First-principles data

| Formula | Symmetry | Functional | Remark | Result |
|---|---|---|---|---|
| HgCd3S2Se2 | P3m1 | MACE-MPA-0 (machine-learned potential) | - | unit cell volume 227.6 Å³; number of formula units Z 1; volume per atom 28.45 Å³ |
| MgTi2B6 | P6/mmm | PBEsol | - | unit cell volume 77.90 Å³; number of formula units Z 1 |
| rock-salt LaTe | Fm-3m | r²SCAN | - | unit cell volume (Z = 4) 273.9 Å³ |
| SnSi3 | Fmm2 | GFN1-xTB (tight binding) | - | unit cell volume 407.1 Å³; number of atoms in the cell 16 |
| TiRh2In | Fm-3m | r²SCAN | - | unit cell volume (16 atoms) 248.3 Å³; volume per atom 15.52 Å³ |
| YSeF | P63mc | PBEsol | - | unit cell volume (6 atoms) 122.3 Å³ |
| Ba2ZnV2O8 | P21/c | vdW-DF3-opt2 | - | unit cell volume 783.1 Å³; number of formula units Z 4 |
| TlVO3 | Pbcm | PBEsol | - | unit cell volume 326.2 Å³; number of formula units Z 4 |
| Sr2SBr2 | R-3m | optB86b-vdW | - | unit cell volume (hexagonal axes) 484.7 Å³; number of formula units Z 3 |
| CdZn7Se2Te6 | Pmm2 | Stillinger-Weber (force field) | - | unit cell volume 441.2 Å³; number of atoms in the cell 16 |
| ScAl3P4S12Se4 | P1 | PBEsol | - | unit cell volume (24 atoms) 554.2 Å³ |
| Li2CaMgBr6 | R3 | PET-MAD-S 1.6+D3(BJ) (machine-learned potential) | - | unit cell volume (hexagonal axes) 760.3 Å³; number of formula units Z 3; volume per atom 25.34 Å³ |
| Sr3Ca3SiS8 | R-3m | rev-vdW-DF2 | - | unit cell volume (hexagonal axes, Z = 3) 1154 Å³; volume per atom 25.64 Å³ |
| Ba4Sr3MgSn4 | Pm | r²SCAN | - | unit cell volume 471.7 Å³; number of formula units Z 1 |
| Y2Sc2InN5 | Immm | PET-OMat-S (machine-learned potential) | - | unit cell volume (Z = 2) 263.4 Å³ |
| Cs2Rh3Te4 | Fmmm | PBE | - | unit cell volume (36 atoms) 1231 Å³ |
| WMoS3Se | Cm | PET-MAD-S 1.6+D3(BJ) (machine-learned potential) | - | unit cell volume (24 atoms) 444.7 Å³ |
| CsGe3P3 | Pmc21 | SevenNet-l3i5 (machine-learned potential) | doubtful: it relaxed to a cell whose proportions differ from the given one's by over 8% | unit cell volume (14 atoms) 375.5 Å³ |
| alpha-cristobalite SiO2 | P41212 | Tersoff (force field) | - | unit cell volume (Z = 4) 183.7 Å³; volume per atom 15.30 Å³ |
| RbPS2 | Cc | HSE06 | - | unit cell volume (Z = 4) 508.0 Å³; volume per atom 31.75 Å³ |
| Ca2MnBr6 | R-3 | BEEF-vdW | - | unit cell volume (hexagonal axes) 906.5 Å³; number of formula units Z 3 |
| SrZn2P2 | I4/mmm | MACE-MPA-0 (machine-learned potential) | - | unit cell volume 208.4 Å³; number of formula units Z 2; volume per atom 20.84 Å³ |
| rock-salt SrS | Fm-3m | PBE | - | unit cell volume (Z = 4) 223.8 Å³ |
| Al3Sc2In2N7 | I4/mmm | r²SCAN | - | unit cell volume 297.9 Å³; number of formula units Z 2 |